Task: estimate the GGA-PBEsol result for In₂SbAlAs₄ (R3m, No. 160).
Answer: lowest optical phonon at the zone centre (negative if imaginary) 38.54 cm⁻¹

Q: What does r²SCAN give for ordered Ga₀.₂₅Al₀.₇₅N (P3m1, No. 156) (at a pressure of 15 GPa)?
A: The lowest optical phonon at the zone centre (negative if imaginary) is 134.1 cm⁻¹, the mean lattice thermal conductivity at 300 K is 206.5 W/(m K), the lattice thermal conductivity across the c axis at 300 K is 253.4 W/(m K), the lattice thermal conductivity along the c axis at 300 K is 112.6 W/(m K) and the mean lattice thermal conductivity at 300 K with a single isotope of each element is 217.2 W/(m K).

Task: estimate the MACE-MPA-0 (machine-learned potential) result for Y2S3 (Fddd).
Answer: lowest optical phonon at the zone centre (negative if imaginary) 51.87 cm⁻¹

Q: What does GGA-PBEsol give for CuAuAgSbTe₄ (P222, No. 16)?
A: The lowest optical phonon at the zone centre (negative if imaginary) is 42.60 cm⁻¹.

Q: What does rVV10 give for HfSSe (Pmn2₁, No. 31)?
A: The lowest optical phonon at the zone centre (negative if imaginary) is 15.54 cm⁻¹.

Task: estimate the rVV10 result for KH₂I (Pmmn, No. 59).
Answer: lowest optical phonon at the zone centre (negative if imaginary) -208.6 cm⁻¹

Task: estimate the rVV10 result for SnTi₂ZrS₈ (P2/m, No. 10) ((001) biaxial strain, ε = +0.75%).
Answer: lowest optical phonon at the zone centre (negative if imaginary) -108.1 cm⁻¹

Q: What does rev-vdW-DF2 give for lead telluride (P6₃/mmc, No. 194) ((112̄0) in-plane biaxial strain of +2.4%, no out-of-plane cell relaxation)?
A: The lowest optical phonon at the zone centre (negative if imaginary) is -55.79 cm⁻¹.

Q: What does r²SCAN give for AgKF₂ (R3̄m, No. 166)?
A: The lowest optical phonon at the zone centre (negative if imaginary) is 85.82 cm⁻¹, the mean electronic relative permittivity is 2.470, the long-wavelength refractive index (mean over directions) is 1.572 and the birefringence (extraordinary less ordinary index) is -0.068.

Task: estimate the GGA-PBEsol result for LaBaNO (R3m, No. 160) ((101̄0) biaxial strain, ε = +1%).
Answer: lowest optical phonon at the zone centre (negative if imaginary) 51.43 cm⁻¹

Q: What does GGA-PBEsol give for Ga₃InAsP₃ (R3m, No. 160)?
A: The lowest optical phonon at the zone centre (negative if imaginary) is 48.44 cm⁻¹.

Q: What does SevenNet-0 (machine-learned potential) give for Al₂ZnMo (I4̄m2, No. 119)?
A: The lowest optical phonon at the zone centre (negative if imaginary) is 100.1 cm⁻¹.